Task: estimate the PBE+D4 result for CsK3 [Fm-3m, cubic].
Answer: volume of the conventional unit cell 1340 Å³ and number of formula units Z 4

Task: estimate the r²SCAN result for molybdenum.
Answer: volume of the conventional unit cell (2 atoms) 31.36 Å³ and volume per atom 15.68 Å³